First-principles data

Crystal	Space group	Functional	Result	expt.
Ba₂PdAgSb₂	P6̄m2	r2SCAN+rVV10	energy above hull 6 meV/atom; cohesive energy 3.91 eV/atom; states at Fermi level 0.24 per eV per atom; unenhanced Sommerfeld coefficient 3.42 mJ/(mol K²); density 6.65 g/cm³; formation energy with spin-orbit coupling -0.965 eV/atom	-
Ca₃Ir₂Sn₄	C2/m	r²SCAN	energy above hull 75 meV/atom; cohesive energy 4.31 eV/atom; states at Fermi level 0.40 per eV per atom; unenhanced Sommerfeld coefficient 8.46 mJ/(mol K²); density 7.23 g/cm³; formation energy with spin-orbit coupling -0.579 eV/atom	-
Sc₂AlGeC	P4/mmm	r²SCAN	energy above hull 114 meV/atom; cohesive energy 5.26 eV/atom; states at Fermi level 0.46 per eV per atom; unenhanced Sommerfeld coefficient 5.45 mJ/(mol K²); density 4.20 g/cm³	-
SrMg₂Pd₃	P6/mmm	r²SCAN	energy above hull 74 meV/atom; cohesive energy 3.53 eV/atom; states at Fermi level 0.33 per eV per atom; unenhanced Sommerfeld coefficient 4.68 mJ/(mol K²); density 6.32 g/cm³	-
ScPt₂Ni	I4/mmm	PBEsol+DMFT	electronic heat capacity coefficient γ 31.064 mJ/(mol K²)	-
A15 Ti₃Pt	-	PBEsol+DMFT	electronic heat capacity coefficient γ 15.708 mJ/(mol K²)	-
HfVTa2Ge2	I4mm	PBEsol+DMFT	electronic heat capacity coefficient γ 13.092 mJ/(mol K²)	-
NiPtTe₁₀	C2/m	PBEsol+DMFT	electronic heat capacity coefficient γ 14.20 mJ/(mol K²)	-
V₆RuPd	Pm3̄	r²SCAN	energy above hull 28 meV/atom; cohesive energy 5.04 eV/atom; states at Fermi level 0.60 per eV per atom; unenhanced Sommerfeld coefficient 11.28 mJ/(mol K²); density 7.90 g/cm³	-
Ca4Ga5As	P-3m1	PET-MAD, harmonic, on a structure that the potential relaxed and DFT didn't	ratio of the lowest phonon gap's upper edge to its lower (1 if there is no gap) by a learned potential 1.1; zero-point energy by a learned potential 27.4 meV per atom; vibrational entropy at 298 K by a learned potential 364 J/(mol K)	-
ScZrGa₂	Amm2	r²SCAN	energy above hull 19 meV/atom; cohesive energy 4.53 eV/atom; states at Fermi level 0.69 per eV per atom; unenhanced Sommerfeld coefficient 6.52 mJ/(mol K²); density 5.86 g/cm³	-
Ni₁₅Zn₄Sn	P4/mmm	r²SCAN	energy above hull 26 meV/atom; cohesive energy 4.05 eV/atom; states at Fermi level 0.65 per eV per atom; unenhanced Sommerfeld coefficient 30.8 mJ/(mol K²); density 9.23 g/cm³; formation energy with spin-orbit coupling -0.103 eV/atom	-
CuBC4N4	P-43m	r2SCAN, harmonic	ratio of the lowest phonon gap's upper edge to its lower (1 if there is no gap) by r2SCAN 1.12; zero-point energy by r2SCAN 115.3 meV per atom; vibrational entropy at 298 K by r2SCAN 198 J/(mol K)	-
V6PdAs	Pm-3	r²SCAN	energy above hull 54 meV/atom; cohesive energy 4.67 eV/atom; states at Fermi level 0.92 per eV per atom; unenhanced Sommerfeld coefficient 17.28 mJ/(mol K²); density 7.51 g/cm³	-
Na₂TeO₄	Pbcn	r²SCAN	vibrational entropy (50 K) 9.8 J/(mol K); vibrational entropy (100 K) 37.1 J/(mol K); vibrational entropy (200 K) 95.2 J/(mol K); vibrational entropy (298 K) 143.5 J/(mol K); vibrational entropy (600 K) 249.2 J/(mol K); vibrational entropy (1000 K) 333.9 J/(mol K)	-
BaPt₂Si₄	I4/mmm	r²SCAN	energy above hull 101 meV/atom; cohesive energy 5.22 eV/atom; states at Fermi level 0.47 per eV per atom; unenhanced Sommerfeld coefficient 7.77 mJ/(mol K²); density 7.11 g/cm³; formation energy with spin-orbit coupling -0.627 eV/atom	-
Nb₃Co₈Zn	R3m	r²SCAN	energy above hull 53 meV/atom; cohesive energy 4.93 eV/atom; states at Fermi level 1.13 per eV per atom; unenhanced Sommerfeld coefficient 31.9 mJ/(mol K²); density 8.89 g/cm³	-
Sr₃Pt₇Cu₂	R3̄m	r²SCAN	energy above hull 2 meV/atom; cohesive energy 5.18 eV/atom; states at Fermi level 0.49 per eV per atom; unenhanced Sommerfeld coefficient 13.8 mJ/(mol K²); density 13.01 g/cm³; formation energy with spin-orbit coupling -0.735 eV/atom	-
Ba₄Al₃Ge	Pmm2	r²SCAN	energy above hull 79 meV/atom; cohesive energy 3.20 eV/atom; states at Fermi level 0.32 per eV per atom; unenhanced Sommerfeld coefficient 6.00 mJ/(mol K²); density 3.95 g/cm³	-
L11-ordered AuCu	-	GGA-PBEsol	lowest optical phonon at the zone centre (negative if imaginary) 112.6 cm⁻¹; mean linear thermal expansion coefficient at 300 K 14.26 10⁻⁶/K; thermal expansion coefficient across the c axis at 300 K 15.15 10⁻⁶/K; thermal expansion coefficient along the c axis at 300 K 12.46 10⁻⁶/K; mean Grüneisen parameter at 300 K 2.610; heat capacity at constant pressure at 300 K 50.32 J/(mol K)	AuCu (phase not stated): heat capacity = 11.9 cal/(mol K) (298.15 K); AuCu (ordered, face-centred tetragonal, P4/mmm): linear thermal expansion coefficient = 13.3 10⁻⁶/K (293 K)
Cu₄Mn₁₃Al₁₁Te₃₂	P4̄	r2SCAN+rVV10, quasi-harmonic to first order, at constant pressure, with the electrons' part, if any	heat capacity at constant pressure at 300 K by r2SCAN 1428 J/(mol K)	-
Cu₃Co₄Ge₂	P3̄m1	PBEsol+DMFT	electronic heat capacity coefficient γ 51.084 mJ/(mol K²)	-
Ta2VTe6	C2/m	r2SCAN+rVV10	energy above hull 27 meV/atom; cohesive energy 4.51 eV/atom; states at Fermi level 0.21 per eV per atom; unenhanced Sommerfeld coefficient 4.41 mJ/(mol K²); density 7.89 g/cm³; formation energy with spin-orbit coupling -0.440 eV/atom	-
HfNbSi₂P₂	P4mm	r²SCAN	energy above hull 78 meV/atom; cohesive energy 5.59 eV/atom; states at Fermi level 0.23 per eV per atom; unenhanced Sommerfeld coefficient 3.30 mJ/(mol K²); density 6.78 g/cm³; formation energy with spin-orbit coupling -0.770 eV/atom	-
Fe₆NiIr	P4/mmm	r²SCAN	energy above hull 22 meV/atom; cohesive energy 5.07 eV/atom; states at Fermi level 0.41 per eV per atom; unenhanced Sommerfeld coefficient 7.68 mJ/(mol K²); density 10 g/cm³; formation energy with spin-orbit coupling -0.095 eV/atom	-
Ag5TeO6	C2/m	r²SCAN	energy above hull 12 meV/atom; cohesive energy 3.28 eV/atom; states at Fermi level 0.21 per eV per atom; unenhanced Sommerfeld coefficient 5.9 mJ/(mol K²); density 7.79 g/cm³; formation energy with spin-orbit coupling -0.471 eV/atom	-
Ca2RuAgO6	R3	PBEsol+DMFT	electronic heat capacity coefficient γ 40.43 mJ/(mol K²)	-
ScPdIn5	P4/mmm	PBEsol+DMFT	electronic heat capacity coefficient γ 7.273 mJ/(mol K²)	-
Y₆WTe₂	P6̄2m	r2SCAN+rVV10	energy above hull 108 meV/atom; cohesive energy 5.00 eV/atom; states at Fermi level 0.80 per eV per atom; unenhanced Sommerfeld coefficient 17.01 mJ/(mol K²); density 6.48 g/cm³; formation energy with spin-orbit coupling -0.601 eV/atom	-
Y₂Sc₃Ge₄	Pnma	r²SCAN	energy above hull 0.0 meV/atom; cohesive energy 4.99 eV/atom; states at Fermi level 0.47 per eV per atom; unenhanced Sommerfeld coefficient 9.90 mJ/(mol K²); density 5.26 g/cm³	-
Sc₂Au	Pnma	r2SCAN, harmonic	vibrational entropy at 298 K by r2SCAN 108.9 J/(mol K); highest phonon at Γ without the LO shift by r2SCAN 256 cm⁻¹; most imaginary phonon (negative, or 0 if there is none) by r2SCAN 0 cm⁻¹; lowest optical phonon at Γ (negative if imaginary) by r2SCAN 61 cm⁻¹; mean phonon frequency by r2SCAN 153 cm⁻¹; zero-point energy by r2SCAN 28.5 meV per atom	-
Cs₂RbAg₂Br₇	I4/mmm	r2SCAN+rVV10	energy above hull 13 meV/atom; cohesive energy 2.83 eV/atom; states at Fermi level 0.18 per eV per atom; unenhanced Sommerfeld coefficient 5.0 mJ/(mol K²); density 4.66 g/cm³	-